Computed values

Formula & Space group & System & Functional & Remark & Result \\
\hline
HgScHo (102) surface & Pnma, #62 & - & DFT (r2SCAN) & - & surface energy 1.37 J/m2 \\
NiSi$_2$P$_3$ & Imm2, #44 & - & DFT (r2SCAN) & - & bulk modulus 116 GPa \\
Al$_4$Co$_5$Mn (100) surface & P4/mmm, #123 & outermost layer MnAl$_4$, subsurface 5 Co and, on the other side, outermost layer 5 Co, subsurface MnAl$_4$ & DFT (r2SCAN) & - & mean surface energy 2.60 J/m²; mean tensile surface stress averaged over directions 2.2 N/m \\
ordered BaSe$_{0.75}$S$_{0.25}$ & R-3m, #166 & - & r2SCAN+rVV10 & - & electron density of states mass 1.0 m_e; effective density of conduction states at 300 K 2.7e+19 per cm³; distance to the next conduction band 0.68 eV; hole mass 0.98 m_e; hole density of states mass 2.0 m_e; effective density of valence states at 300 K 7e+19 per cm³ \\
AcBi3S6 & P21/m & Ac on Bi's site, site 2e at 0.81 0.25 0.52, in the growth that favours it most & r2SCAN+rVV10 with HSE06 band edges & further charges may be stable & formation energy with Fermi level at valence band top (charge +2) -0.12 eV; formation energy with Fermi level at valence band top (charge 0) -0.07 eV \\
cubic ZrRu(110)/cubic RuSi(110) & - & - & r2SCAN+rVV10 & - & shortest distance across 2.27 Å; interface dipole -1.01 eV \\
Ba2MgH6 & P-3m1 & (01-12) surface & r2SCAN+rVV10 & - & surface energy 0.61 J/m2 \\
AlMn$_3$Ti$_2$ & P6$_3$/mmc, #194 & double counting: fixed, bands: pbesol, kelvin: 600 & PBEsol+DMFT at 600 K with a fixed double counting, paramagnetic & - & paramagnet's gap by DMFT 0.0 eV; mass enhancement by DMFT 1.92; electronic heat capacity coefficient γ by DMFT, per formula unit 25.0 mJ/(mol K²); paramagnet's largest lasting local moment along one axis by DMFT 0.92 μB; largest instantaneous local moment along one axis by DMFT 2.31 μB \\
Cu$_2$CaSrF$_8$ & I-4, #82 & neutral Cu$_{\mathrm{i}}$, 24-atom supercell & DFT (r2SCAN) & - & largest shift of a host atom 1.091 Å \\
C$_{18}$H$_{24}$N$_6$O$_6$S$_2$ & P-1, #2 & - & r2SCAN+rVV10 & - & electron effective mass 12.00 m_e \\
Cs2Ag2CaCl6 & C2/m & - & r2SCAN+rVV10 shifted to the HSE06 gap & - & refractive index at long wavelengths 1.72; electronic permittivity 2.97; refractive index at 589 nm 1.75; birefringence at long wavelengths 0.051; birefringence at 589 nm 0.055; Abbe number 38 \\
MoHfAs & P-62m, #189 & - & DFT (r2SCAN) & - & plasma energy 2.4 eV; root mean square Fermi speed 0.32 ×10⁶ m/s; states of both spins at Fermi level 0.38 per eV per atom; electron phonon coupling lambda 0.36; transport electron phonon coupling 0.36; phonon energy below which half of the transport coupling lies 18 meV \\
C$_4$H$_{14}$N$_2$O$_6$S$_2$Zn & C2/c, #15 & - & r2SCAN+rVV10 & - & elastic constant (C44) 8.7 GPa; elastic constant (C55) 17.5 GPa; elastic constant (C66) 3.7 GPa; elastic constant (C15) -7.8 GPa; elastic constant (C25) -7.9 GPa; elastic constant (C35) -9.6 GPa \\
BaPuO$_8$Te$_2$ & C2/m, #12 & - & r2SCAN+rVV10 & - & electron effective mass 6.10 m_e \\
C$_6$H$_8$Cl$_2$N$_2$Pd & P2/c, #13 & - & r2SCAN+rVV10 & - & quadrupole coupling size (Cl) 31.4 MHz; highest NQR line (Cl) 15.9 MHz \\
PaScMg$_2$N$_4$ & P2/m, #10 & - & DFT (r2SCAN) & - & electrons per atom (filled shells, N 2p) 4.3; band centre from the valence band top (filled shells, N 2p) -2.33 eV \\